With DFT (r2SCAN), we obtain for Sn₂NaRb (space group P2₁/c, no. 14) a net magnetic moment of 0.00 μB per formula unit.
With DFT (r2SCAN), we obtain for Bi₄RhMn₄ (space group P6₃/mmc, no. 194) a net magnetic moment of 16.24 μB per formula unit.
With DFT (r2SCAN), we obtain for Al₃GaN₄ (space group Cm, no. 8) a net magnetic moment of 0.00 μB per formula unit.
Calculations on Cr3O8 (space group P-3) with DFT (r2SCAN) yield a net magnetic moment of 0.00 μB per formula unit.
With DFT (PBE), we obtain for In₄Cr₂Lu₅ (space group Pbam, no. 55) (remark: another spin order may be lower) a net magnetic moment of 6.84 μB per formula unit.
With r²SCAN0, we obtain for grossular (Al₂Ca₃Si₃O₁₂) a net magnetic moment of 0.00 μB per formula unit.
Calculations on vanadium(III) iodide (space group P1̄, no. 2) with r²SCAN+U+rVV10 yield a net magnetic moment of 2.0 μB per formula unit.
With r²SCAN+rVV10, we obtain for MnAl2Si (space group P42/mnm) a net magnetic moment of 0.00 μB per formula unit.
With r²SCAN+rVV10, we obtain for Rb2SeCl6 (space group Fm-3m) a net magnetic moment of 0.00 μB per formula unit.
Calculations on cubic perovskite potassium manganese trichloride with DFT (PBEsol) yield a net magnetic moment of 0.00 μB per formula unit.
With r²SCAN+U, we obtain for calcite-type SrCO3 (space group R-3c) a net magnetic moment of 0.00 μB per formula unit.
With r²SCAN+rVV10, we obtain for Cs2RbFeF6 (space group Fm-3m) (remark: other calculations of this phase find no net moment) a net magnetic moment of 5.0 μB per formula unit.
Calculations on MoPtTe4 (space group P-3m1) with r²SCAN+rVV10 (remark: another spin order may be lower) yield a net magnetic moment of 2.31 μB per formula unit.
Calculations on SnMgAsP (space group I2₁2₁2₁, no. 24) with DFT (r2SCAN) yield a net magnetic moment of 0.00 μB per formula unit.
Calculations on Pt₄RuFe (space group Cmmm, no. 65) with hybrid DFT (HSE06) (remark: another spin order may be lower) yield a net magnetic moment of 5.22 μB per formula unit.
With r²SCAN+U, we obtain for Ni₂MgF₆ (space group P3̄1m, no. 162) a net magnetic moment of 0.00 μB per formula unit.
Calculations on Mn3WO8 (space group P2) with DFT (PBEsol) (remark: not the ground state) yield a net magnetic moment of 11.00 μB per formula unit.
With DFT (LDA), we obtain for Ni₃Nb (space group Pm3̄m, no. 221) a net magnetic moment of 0.00 μB per formula unit.
Calculations on Ga₄MnBaO₈ (space group Imm2, no. 44) with DFT (r2SCAN) (remark: another spin order may be lower) yield a net magnetic moment of 5.00 μB per formula unit.
With DFT (r2SCAN), we obtain for Mg₂LaLi (space group P4₂/mmc, no. 131) a net magnetic moment of 0.00 μB per formula unit.
Calculations on FeCuBr₂I₂ (space group P1, no. 1) with PBEsol+U yield a net magnetic moment of 0.00 μB per formula unit.
Calculations on beta-V2O5 (space group P21/m) with DFT (r2SCAN) yield a net magnetic moment of 0.00 μB per formula unit.
Calculations on ecandrewsite (zinc metatitanate) with r²SCAN+rVV10 yield a net magnetic moment of 0.00 μB per formula unit.
Calculations on Ni₇Ba₃C₂ (space group R3̄m, no. 166) with DFT (r2SCAN) yield a net magnetic moment of 0.00 μB per formula unit.
With r²SCAN+U+rVV10, we obtain for MoCs₂I₆ (space group Fm3̄m, no. 225) a net magnetic moment of 0.00 μB per formula unit.
Calculations on CaSr₂P₄ (space group Fdd2, no. 43) with DFT (r2SCAN) yield a net magnetic moment of 0.00 μB per formula unit.
With r²SCAN+rVV10, we obtain for CuPt₂ (space group P3̄m1, no. 164) a net magnetic moment of 0.00 μB per formula unit.
Calculations on MgYbS₂ (space group P3m1, no. 156) with DFT (r2SCAN) yield a net magnetic moment of 0.00 μB per formula unit.
Calculations on CsBSe2 (space group C2/c) with r²SCAN+rVV10 yield a net magnetic moment of 0.00 μB per formula unit.
Calculations on TaYNiSrO₆ (space group F4̄3m, no. 216) with B3LYP (remark: another spin order may be lower) yield a net magnetic moment of 2.0 μB per formula unit.
With hybrid DFT (HSE06), we obtain for MnZnCu₉RbSb₄S₁₃ (space group C2, no. 5) (remark: the magnetic order is undecided) a net magnetic moment of 5.00 μB per formula unit.
Calculations on Co₄Sc₃P₄ (space group Immm, no. 71) with DFT (PBEsol) yield a net magnetic moment of 0.00 μB per formula unit.